Formula, Space group, Functional, Alloy formation enthalpy from the Pm-3m parent compounds NbRh3 and NbCo3 [meV/atom]
Nb2Co5Rh, I4/mmm, RPA@r2SCAN, 22.41